Calculations on CaRhNiGe2 in I-4m2 (lattice fixed to that of CaRhNiSi2) with HSE06 hybrid DFT yield a lowest optical-branch frequency at the BZ center (negative for an imaginary mode) of 143.2 cm-1.

With r2SCAN+rVV10, we obtain for C16H18Br2N2NiO2S4 in P-1 a mh at 18° to [100] of 6.5 m_e, a hole mass mh at 12 degrees from [10−1] of 15 m_e and an effective mass of holes at 11° to the ac-plane normal of 49 m_e.

With HSE06 hybrid DFT, we obtain for neutral Cu_i in BaFeS2O8 in P-3 (36-site supercell) a computed HOMO-LUMO energy gap ΔEHL of 0.140 eV, a M_tot per cell of 11 Bohr magnetons and a max. atomic spin moment ms of 3.365 Bohr magnetons.

Calculations on Bi4O7 in P-1 with r2SCAN meta-GGA yield a vibrational free energy at 50 K of 48 meV atom⁻¹, a vibrational free energy at 100 K of 45 meV atom⁻¹, a vibrational free energy at 200 K of 29 meV atom⁻¹, a vibrational free energy at 298 K of 5 meV atom⁻¹, a vibrational free energy at 600 K of -110 meV atom⁻¹ and a vibrational free energy at 1000 K of -319 meV atom⁻¹.

Calculations on CaSO3 in P63 with r2SCAN meta-GGA yield a density ρ of 2.95 g/cm³, an energy relative to the most stable decomposition products of 58 meV atom⁻¹ and a cohesive energy of 5.05 eV atom⁻¹.

With DFT-LDA, we obtain for Re3Si in Fm-3m a bulk modulus K of 345 GPa.

Calculations on AlVMoO7 in Pnma (300 K) with r2SCAN meta-GGA yield a lattice thermal conductivity κL of an individual 100 nm crystallite along the a axis of 1.6 W/m·K, a phonon thermal conductivity in the b direction inside one 100 nm grain of 4.7 W/m·K and a κL ∥ c (within one 100 nm grain) of 1.4 W/m·K.

With r2SCAN with spin–orbit coupling, we obtain for hole transport in monoclinic SrNb2O6 (remark: The holes are so heavy that they may hop rather than move in bands, which the calculation assumes) a max. power factor/τ (T = 300 K) of 12 ×10¹⁰ W/(m K² s), a max. power factor/τ (T = 600 K) of 14 ×10¹⁰ W/(m K² s) and a max. power factor/τ (T = 900 K) of 14 ×10¹⁰ W/(m K² s).

With revPBE+D3, we obtain for orthorhombic ZnSb a computed direct band gap of 0.51 eV.

With DFT-LDA, we obtain for K2AgAuS2 in C2/m a S-wave velocity of the polycrystalline material of 1.524 km s⁻¹ and a Debye temperature ΘD from the average sound velocity of 174.9 K.

With r2SCAN+rVV10, we obtain for the (100) surface of Ru2ZrGe in Fm-3m a surface energy of 2.76 J/m².

With r2SCAN meta-GGA, we obtain for KPtF6 in R-3m a formation enthalpy of -1.93 eV atom⁻¹.

With DFT (PBEsol), we obtain for Ba2AgCu in R3m (-3% biaxial strain in the (11-20) plane) a lowest optical-branch frequency at the BZ center (negative for an imaginary mode) of 47.39 cm-1.

With r2SCAN meta-GGA, we obtain for LaCu7Zn5 in Imm2 a 5d-projected electron count per La site in the occupied bands of 2.9, an occupied La 5d band center relative to the Fermi level of -2.34 eV, a 4f-projected electron count per La site in the occupied bands of 0.2, an occupied La 4f band center relative to the Fermi level of -2.13 eV, a 3d-projected electron count per Cu site in the occupied bands of 9.8 and an occupied Cu 3d band center relative to the Fermi level of -3.07 eV.

Calculations on Sc6Si2C(111) in Fm-3m (film thickness 5.0 Å) with r2SCAN meta-GGA yield an electron work function of 3.81 eV.

With r2SCAN meta-GGA, we obtain for ScZr2Ge2 in P4/mbm an avg. Bader charge (Sc) of 1.35 e, an avg. Bader charge (Zr) of 1.10 e and an avg. Bader charge (Ge) of -1.78 e.

Calculations on Zr2Ni3 in Fdd2 with r2SCAN meta-GGA yield a C11 of 189 GPa, a C12 of 155 GPa, a C13 of 140 GPa, a C22 of 214 GPa, a C23 of 132 GPa and a C33 of 172 GPa.

With r2SCAN meta-GGA, we obtain for wurtzite BeO in P6_3mc (sheared by +3.6% between the [11-20] and [0001] axes) a mean nearest-neighbour distance of 1.635 Å, a d_min(Be–first shell) of 1.635 Å and a maximum first-shell bond length around beryllium of 1.656 Å.

With r2SCAN+rVV10, we obtain for amorphous Si52Al20Na16B12 oxide (remark: a learned potential made the glass) a mean Born charge of Al of 2.59 e, a mean Born charge of B of 2.11 e, a mean Born charge of Na of 1.10 e, a mean Born charge of O of -1.60 e and a mean Born charge of Si of 3.10 e.

With r2SCAN+U, we obtain for SrFeF6 in R-3m a worst-axis resistivity scaling figure of merit ρ0 × λ of 50.0 ×10⁻¹⁶ Ω m² and a current spin polarisation P of 100 %.

Calculations on YbNi2Si2 in I4/mmm with r2SCAN meta-GGA yield an absorption cross section per unit volume of a small sphere in water from 400 to 700 nm of 27 μm²/μm³ and an absorption cross section per unit volume of a small sphere in water from 700 to 1350 nm of 5.2 μm²/μm³.

With r2SCAN meta-GGA, we obtain for La3Au4Al2 in C2/m a PDOS(EF) of lanthanum 5d orbitals per eV per atom of La of 0.91, a PDOS(EF) of lanthanum 4f orbitals per eV per atom of La of 0.14, a PDOS(EF) of gold 5d orbitals per eV per atom of Au of 0.077 and a PDOS(EF) of aluminum 3p orbitals per eV per atom of Al of 0.83.

With r2SCAN meta-GGA, we obtain for Ag8Zn in I4/mmm a minimum silver–zinc bond distance d_min of 2.75 Å and a shortest Ag–Ag bond length of 2.80 Å.

With r2SCAN meta-GGA, we obtain for HfZr5Ti2 in Immm a width of the hyperbolic region of 0.00 eV and an interband ε2 averaged over 800–2500 nm of 52.

With r2SCAN meta-GGA, we obtain for Pd4AuIn in C2/m a lattice parameter a of 8.926 Å, a unit-cell edge length b of 3.934 Å, a cell parameter along the c axis of 5.773 Å, a density ρ of 12.73 g/cm³, a mean nearest-neighbour distance of 2.810 Å and a lattice angle β of the conventional cell of 108.4 degrees.

With r2SCAN+rVV10 with HSE06 band edges, we obtain for P on Si's site in SiSeS in P21/c a photoluminescence linewidth at 300 K for recombination of a valence-band hole with the defect in charge state 0 of 0.52 eV.

With r2SCAN+U, we obtain for Ca3ZnCoO6 in Cc a density ρ of 4.22 g/cm³ and an energy relative to the most stable decomposition products of 97 meV atom⁻¹.

With r2SCAN meta-GGA, we obtain for SrRh2Zn in R-3m an in-plane ρλ product of 16.80 10⁻¹⁶ Ω m² and a ρλ product along [001] of 187.8 10⁻¹⁶ Ω m².

Calculations on SrCaIrGaO6 in Cm (-1% uniaxial strain along [001]) with HSE06 hybrid DFT yield a net magnetization of 0.20 Bohr magnetons per atom.

Calculations on CsLiSrCl4 in P2_1/m with r2SCAN+rVV10 yield a 5p-projected electron count per Cs site in the occupied bands of 6.0, an occupied Cs 5p band centre relative to the VBM of -6.00 eV, a 3p-projected electron count per Cl site in the occupied bands of 5.8 and an occupied Cl 3p band centre relative to the VBM of -1.08 eV.

Calculations on ordered Hf0.5Ti0.5Fe2 in F-43m with r2SCAN meta-GGA yield a C11 of 251 GPa, a C12 of 100 GPa and a C44 of 107 GPa.

With r2SCAN meta-GGA, we obtain for TlAg2ScF6 in R-3 a ΔE_hull of 38 meV atom⁻¹, a cohesive energy of 4.25 eV atom⁻¹, a density ρ of 5.70 g/cm³ and a formation energy per atom including spin-orbit coupling of -2.517 eV atom⁻¹.